First-principles data

Task: estimate the r²SCAN result for tetragonal AgPd₃ (I4/mmm).
Answer: energy above hull 15 meV/atom, cohesive energy 3.82 eV/atom, states at Fermi level 1.04 per eV per atom, unenhanced Sommerfeld coefficient 9.84 mJ/(mol K²) and density 11.46 g/cm³

Task: estimate the r²SCAN result for rhombohedral InCu₆Pd₁₂ (R-3).
Answer: energy above hull 31 meV/atom, cohesive energy 4.10 eV/atom, states at Fermi level 0.63 per eV per atom, unenhanced Sommerfeld coefficient 28.5 mJ/(mol K²) and density 10.93 g/cm³

Q: What does r²SCAN give for monoclinic InY₂Ge (P2₁/m)?
A: The energy above hull is 49 meV/atom, the cohesive energy is 4.44 eV/atom, the states at Fermi level is 0.64 per eV per atom, the unenhanced Sommerfeld coefficient is 6.00 mJ/(mol K²) and the density is 5.95 g/cm³.

Task: estimate the r²SCAN result for tetragonal MnWTa₄ (P4/mmm).
Answer: energy above hull 29 meV/atom, cohesive energy 7.23 eV/atom, states at Fermi level 0.66 per eV per atom, unenhanced Sommerfeld coefficient 9.30 mJ/(mol K²), density 16.27 g/cm³ and formation energy with spin-orbit coupling -0.064 eV/atom